CdCsF6Ga in Pnma / hybrid DFT (HSE06) / total magnetic moment per formula unit 0.00 μB
Au6CuFe2 in C2/m / DFT (PBEsol) (remark: another spin order may be lower) / magnetic moment 6.48 μB/formula unit
Br2HSc in P6_3/mmc / HSE06+D3 / total spin moment 0.00 μB per formula unit
GeO6Te2 in P2_1/c / DFT (r2SCAN) / magnetic moment per formula unit 0.00 μB
MnCdZn2 in I4/mmm / MS-B86bl / total magnetic moment 0.00 μB/formula unit
Gd3Pb7 in Cmmm / DFT (r2SCAN) (remark: another spin order may be lower) / total spin moment 21.53 μB per formula unit
PtAlNbO6 in P-421m / DFT (r2SCAN) / total spin moment 0.00 μB per formula unit
Al4CuMn3 in Pmmm / DFT (r2SCAN) / magnetic moment per formula unit 0.00 μB
Cu5S7Sn2 in C2 / DFT (r2SCAN) / net magnetic moment 0.00 μB/formula unit
Ag9Ba in C2/m / DFT (PBEsol) / net moment 0.00 μB/formula unit
NaMn2InSe4 in I-42m / DFT (PBE) / net moment per formula unit 0.00 μB
O4SiZn2 in R-3 / DFT (r2SCAN) / total spin moment per formula unit 0.00 μB
Co2Fe2LiP12 in C2/m / DFT (r2SCAN) (remark: the magnetic order is undecided) / net magnetic moment 0.48 μB/formula unit
AgAlCo2 in Fmmm / DFT (LDA) (remark: another spin order may be lower) / magnetic moment 2.11 μB per formula unit
ZnSiO2 in P1 / DFT (r2SCAN) / total magnetic moment per formula unit 0.00 μB
Ge2O10Ru3 in P2_1/c / DFT (r2SCAN) / total magnetic moment 0.00 μB/formula unit